DFT results

r²SCAN+rVV10 gives Zr3SbSe8 [R-3m] a spectral reflectance R(λ) at 450 nm of 35 %, a spectral reflectance R(λ) at 550 nm of 35 %, a spectral reflectance R(λ) at 633 nm of 39 % and a spectral reflectance R(λ) at 650 nm of 39 %.

r²SCAN gives InNi2Sn [Pmmn] a 3d-projected local density of states at the Fermi level per eV per nickel atom of 0.43, a 5s-projected local density of states at the Fermi level per eV per indium atom of 0.071, a 5p-projected local density of states at the Fermi level per eV per indium atom of 0.36, a 5s-projected local density of states at the Fermi level per eV per tin atom of 0.065 and a 5p-projected local density of states at the Fermi level per eV per tin atom of 0.42.

r²SCAN predicts that BaCuK2N6O12 [Fmmm] has a copper site moment of 0.56 μB.

HSE gives Li on Zn's site in Zn4Se3S [R3m] (site 3a at 0 0 0.74) a charge-state transition level (0/-) referenced to the VBM of 0.11 eV and a charge-state transition level (0/-) under the CBM of 2.36 eV.

r²SCAN gives B6EuNi12 [R-3m] a bare conduction-electron plasma energy Ep of 2.80 eV, a minimum unscreened plasma energy over polarizations of 2.70 eV, a lowest plasmon energy of 13.06 eV, a plasmonic quality factor −ε1/ε2 at 633 nm of 0.34, a total solar absorptance of an opaque surface of 39 % and a visible light transmission (VLT) through a 10 nm film of 29 %.

r²SCAN predicts that MgO12S3Sn [R3c] has an electron occupation of the 5s subshell per tin atom of 0.6, a band center ε_5s − E_VBM of occupied Sn states of -9.46 eV, an electron occupation of the 5p subshell per tin atom of 1.0, a band center ε_5p − E_VBM of occupied Sn states of -7.11 eV, an electron occupation of the 3p subshell per sulfur atom of 1.2 and a band center ε_3p − E_VBM of occupied S states of -6.30 eV.

r²SCAN+rVV10 gives C4H7O2N [P21] an average Bader charge of C of 0.55 e, an average Bader charge of H of 0.21 e, an average Bader charge of O of -1.29 e and an average Bader charge of N of -1.13 e.

HSE gives holes in the valence band of ClH2NdO2 [P21/m] a Seebeck coefficient S at T = 900 K and doping concentration 1e+18 cm⁻³ of 798 uV/K, a Seebeck coefficient S at T = 900 K and doping concentration 1e+19 cm⁻³ of 600 uV/K, a Seebeck coefficient S at T = 900 K and doping concentration 1e+20 cm⁻³ of 402 uV/K and a Seebeck coefficient S at T = 900 K and doping concentration 1e+21 cm⁻³ of 212 uV/K.